DFT results

- non-crystalline tantalum niobium hafnium oxide (Nb/(Ta+Nb+Hf) = 0.12, Hf/(Ta+Nb+Hf) = 0.1): r2SCAN+rVV10 (remark: a learned potential made the glass; this method failed its lab check; its conductivities tend to be low) 100 K thermal conductivity by the Allen-Feldman (AF) method 0.357 W/(m K), 150 K thermal conductivity by the Allen-Feldman (AF) method 0.477 W/(m K), 200 K thermal conductivity by the Allen-Feldman (AF) method 0.563 W/(m K), 250 K thermal conductivity by the Allen-Feldman (AF) method 0.626 W/(m K), 400 K thermal conductivity by the Allen-Feldman (AF) method 0.736 W/(m K), 500 K thermal conductivity by the Allen-Feldman (AF) method 0.772 W/(m K)
- amorphous Hf55Lu34Al11 oxide: r2SCAN+rVV10 (remark: a learned potential made the glass; this method failed its lab check; its conductivities tend to be low) 100 K thermal conductivity by the Allen-Feldman (AF) method 0.378 W/(m K), 150 K thermal conductivity by the Allen-Feldman (AF) method 0.514 W/(m K), 200 K thermal conductivity by the Allen-Feldman (AF) method 0.618 W/(m K), 250 K thermal conductivity by the Allen-Feldman (AF) method 0.695 W/(m K), 400 K thermal conductivity by the Allen-Feldman (AF) method 0.819 W/(m K), 500 K thermal conductivity by the Allen-Feldman (AF) method 0.857 W/(m K)
- non-crystalline tantalum niobium oxide (Ta0.6Nb0.4O2.5): r2SCAN+rVV10 (remark: a learned potential made the glass; this method failed its lab check; its conductivities tend to be low) 600 K thermal conductivity by the Allen-Feldman (AF) method 0.834 W/(m K)
- amorphous Ge24As10Sb8Te58: r2SCAN+rVV10 (remark: a learned potential made the glass; this method failed its lab check; its conductivities tend to be low) 600 K thermal conductivity by the Allen-Feldman (AF) method 0.139 W/(m K)
- non-crystalline In-Ga-Sn-O (cation ratio In:Ga:Sn = 58:30:12): r2SCAN+rVV10 (remark: a learned potential made the glass; this method failed its lab check; its conductivities tend to be low) 600 K thermal conductivity by the Allen-Feldman (AF) method 0.891 W/(m K)
- non-crystalline Sn-Ga-In-O (cation ratio Sn:Ga:In = 71:21:8): r2SCAN+rVV10 (remark: a learned potential made the glass; this method failed its lab check; its conductivities tend to be low) 600 K thermal conductivity by the Allen-Feldman (AF) method 0.969 W/(m K)
- non-crystalline Sb–Se (24 at.% Sb and 76 at.% Se): r2SCAN+rVV10 (remark: a learned potential made the glass; this method failed its lab check; its conductivities tend to be low) 600 K thermal conductivity by the Allen-Feldman (AF) method 0.143 W/(m K)
- non-crystalline AsTeSe (atomic ratio As:Te:Se = 10:30:60): r2SCAN+rVV10 (remark: a learned potential made the glass; this method failed its lab check; its conductivities tend to be low) 600 K thermal conductivity by the Allen-Feldman (AF) method 0.137 W/(m K)
- non-crystalline AlTiZrBiOx (Al:Ti:Zr:Bi = 52:26:13:9): r2SCAN+rVV10 (remark: a learned potential made the glass; this method failed its lab check; its conductivities tend to be low) 100 K thermal conductivity by the Allen-Feldman (AF) method 0.440 W/(m K), 150 K thermal conductivity by the Allen-Feldman (AF) method 0.680 W/(m K), 200 K thermal conductivity by the Allen-Feldman (AF) method 0.863 W/(m K), 250 K thermal conductivity by the Allen-Feldman (AF) method 0.997 W/(m K), 400 K thermal conductivity by the Allen-Feldman (AF) method 1.22 W/(m K), 500 K thermal conductivity by the Allen-Feldman (AF) method 1.29 W/(m K)
- amorphous In42Zn35Ga23 oxide: r2SCAN+rVV10 (remark: a learned potential made the glass; this method failed its lab check; its conductivities tend to be low) 100 K thermal conductivity by the Allen-Feldman (AF) method 0.453 W/(m K), 150 K thermal conductivity by the Allen-Feldman (AF) method 0.586 W/(m K), 200 K thermal conductivity by the Allen-Feldman (AF) method 0.676 W/(m K), 250 K thermal conductivity by the Allen-Feldman (AF) method 0.738 W/(m K), 400 K thermal conductivity by the Allen-Feldman (AF) method 0.830 W/(m K), 500 K thermal conductivity by the Allen-Feldman (AF) method 0.857 W/(m K)
- non-crystalline AlMgOx (Al:Mg = 51:49): r2SCAN+rVV10 (remark: a learned potential made the glass; this method failed its lab check; its conductivities tend to be low) 600 K thermal conductivity by the Allen-Feldman (AF) method 1.78 W/(m K)
- non-crystalline AlSiCaOx (Al:Si:Ca = 69:23:8): r2SCAN+rVV10 (remark: a learned potential made the glass; this method failed its lab check; its conductivities tend to be low) 600 K thermal conductivity by the Allen-Feldman (AF) method 1.48 W/(m K)
- non-crystalline ZnGeWAlOx (Zn:Ge:W:Al = 50:28:17:5): r2SCAN+rVV10 (remark: a learned potential made the glass; this method failed its lab check; its conductivities tend to be low) 600 K thermal conductivity by the Allen-Feldman (AF) method 0.698 W/(m K)
- non-crystalline In-Sn-Zn-O (cation ratio In:Sn:Zn = 56:24:20): r2SCAN+rVV10 (remark: a learned potential made the glass; this method failed its lab check; its conductivities tend to be low) 100 K thermal conductivity by the Allen-Feldman (AF) method 0.454 W/(m K), 150 K thermal conductivity by the Allen-Feldman (AF) method 0.597 W/(m K), 200 K thermal conductivity by the Allen-Feldman (AF) method 0.696 W/(m K), 250 K thermal conductivity by the Allen-Feldman (AF) method 0.764 W/(m K), 400 K thermal conductivity by the Allen-Feldman (AF) method 0.866 W/(m K), 500 K thermal conductivity by the Allen-Feldman (AF) method 0.896 W/(m K)
- amorphous Hf46Al44La5Si5 oxide: r2SCAN+rVV10 (remark: a learned potential made the glass; this method failed its lab check; its conductivities tend to be low) 100 K thermal conductivity by the Allen-Feldman (AF) method 0.358 W/(m K), 150 K thermal conductivity by the Allen-Feldman (AF) method 0.523 W/(m K), 200 K thermal conductivity by the Allen-Feldman (AF) method 0.654 W/(m K), 250 K thermal conductivity by the Allen-Feldman (AF) method 0.754 W/(m K), 400 K thermal conductivity by the Allen-Feldman (AF) method 0.924 W/(m K), 500 K thermal conductivity by the Allen-Feldman (AF) method 0.979 W/(m K)
- non-crystalline Ga–As–Te–Se (12 at.% Ga, 33 at.% As, 24 at.% Te and 31 at.% Se): r2SCAN+rVV10 (remark: a learned potential made the glass; this method failed its lab check; its conductivities tend to be low) 100 K thermal conductivity by the Allen-Feldman (AF) method 0.133 W/(m K), 150 K thermal conductivity by the Allen-Feldman (AF) method 0.140 W/(m K), 200 K thermal conductivity by the Allen-Feldman (AF) method 0.143 W/(m K), 250 K thermal conductivity by the Allen-Feldman (AF) method 0.144 W/(m K), 400 K thermal conductivity by the Allen-Feldman (AF) method 0.146 W/(m K), 500 K thermal conductivity by the Allen-Feldman (AF) method 0.146 W/(m K)
- non-crystalline B0.544N0.456:H (32 at.% H, mass density 2.618 g cm⁻³): r2SCAN+rVV10 (remark: a learned potential made the glass; the glass is under strong stress; this method failed its lab check; its conductivities tend to be low) 100 K thermal conductivity by the Allen-Feldman (AF) method 0.438 W/(m K), 150 K thermal conductivity by the Allen-Feldman (AF) method 0.792 W/(m K), 200 K thermal conductivity by the Allen-Feldman (AF) method 1.13 W/(m K), 250 K thermal conductivity by the Allen-Feldman (AF) method 1.42 W/(m K), 400 K thermal conductivity by the Allen-Feldman (AF) method 2.05 W/(m K), 500 K thermal conductivity by the Allen-Feldman (AF) method 2.30 W/(m K)
- non-crystalline Si-Al-O-N (cation ratio Si:Al = 52:48, N/(N+O) = 0.16): r2SCAN+rVV10 (remark: a learned potential made the glass; this method failed its lab check; its conductivities tend to be low) 100 K thermal conductivity by the Allen-Feldman (AF) method 0.480 W/(m K), 150 K thermal conductivity by the Allen-Feldman (AF) method 0.727 W/(m K), 200 K thermal conductivity by the Allen-Feldman (AF) method 0.911 W/(m K), 250 K thermal conductivity by the Allen-Feldman (AF) method 1.05 W/(m K), 400 K thermal conductivity by the Allen-Feldman (AF) method 1.28 W/(m K), 500 K thermal conductivity by the Allen-Feldman (AF) method 1.36 W/(m K)
- amorphous C57N19Si16B8 at 2.788 g/cm³: r2SCAN+rVV10 (remark: a learned potential made the glass; the alloy has partly unmixed; this method failed its lab check; its conductivities tend to be low) 100 K thermal conductivity by the Allen-Feldman (AF) method 0.472 W/(m K), 150 K thermal conductivity by the Allen-Feldman (AF) method 0.816 W/(m K), 200 K thermal conductivity by the Allen-Feldman (AF) method 1.12 W/(m K), 250 K thermal conductivity by the Allen-Feldman (AF) method 1.37 W/(m K), 400 K thermal conductivity by the Allen-Feldman (AF) method 1.87 W/(m K), 500 K thermal conductivity by the Allen-Feldman (AF) method 2.05 W/(m K)
- non-crystalline ZrTaOx (Zr:Ta = 65:35): r2SCAN+rVV10 (remark: a learned potential made the glass; this method failed its lab check; its conductivities tend to be low) 600 K thermal conductivity by the Allen-Feldman (AF) method 1.06 W/(m K)
- non-crystalline As–Sb–Se (19 at.% As, 22 at.% Sb and 59 at.% Se): r2SCAN+rVV10 (remark: a learned potential made the glass; this method failed its lab check; its conductivities tend to be low) 600 K thermal conductivity by the Allen-Feldman (AF) method 0.162 W/(m K)
- non-crystalline SiAlBOx (Si:Al:B = 58:33:9): r2SCAN+rVV10 (remark: a learned potential made the glass; this method failed its lab check; its conductivities tend to be low) 600 K thermal conductivity by the Allen-Feldman (AF) method 1.13 W/(m K)
- amorphous Ta57Bi43 oxide: r2SCAN+rVV10 (remark: a learned potential made the glass; this method failed its lab check; its conductivities tend to be low) 100 K thermal conductivity by the Allen-Feldman (AF) method 0.317 W/(m K), 150 K thermal conductivity by the Allen-Feldman (AF) method 0.426 W/(m K), 200 K thermal conductivity by the Allen-Feldman (AF) method 0.508 W/(m K), 250 K thermal conductivity by the Allen-Feldman (AF) method 0.568 W/(m K), 400 K thermal conductivity by the Allen-Feldman (AF) method 0.668 W/(m K), 500 K thermal conductivity by the Allen-Feldman (AF) method 0.700 W/(m K)
- non-crystalline Ge–As–P–Se (16 at.% Ge, 18 at.% As, 7 at.% P and 59 at.% Se): r2SCAN+rVV10 (remark: a learned potential made the glass; this method failed its lab check; its conductivities tend to be low) 600 K thermal conductivity by the Allen-Feldman (AF) method 0.148 W/(m K)